First-principles data

When Cs2InBr5 in P4/mmm is calculated with optB88-vdW, the formation energy is -1.7 eV/atom.

We ran r2SCAN+rVV10 on tetragonal Ti5TaCo4 in P4/mmm, no. 123 (remark: doubtful: it includes the strain energy of another functional's geometry) and found that its formation energy is -0.3 eV/atom.

We ran SCAN on CoNiAl2 in Fm-3m and found that its formation energy is -0.8 eV/atom.

When triclinic BaPb3Ga4O10 in P1, no. 1 is calculated with MS-B86bl (remark: doubtful: it includes the strain energy of another functional's geometry), the formation energy is -1.5 eV/atom.

We ran rMS-RPBEl on monoclinic Na2ScSbS4 in P2/m, no. 10 and found that its formation energy is -1.2 eV/atom.

When monoclinic HfSn2TiS8 in C2/m, no. 12 is calculated with r2SCAN meta-GGA, the formation energy is -1.0 eV/atom.

We ran r2SCAN meta-GGA on trigonal InZr3S6 in P-31m, no. 162 and found that its formation energy is -1.6 eV/atom.

When rhombohedral Ga3Al5PAs7 in R3m, no. 160 is calculated with MACE-MPA-0 (machine-learned potential), the formation energy is -0.4 eV/atom.